First-principles data

[DFT-r2SCAN] ZrSiSb (I4/mmm): total magnetic moment = 0.00 μB per formula unit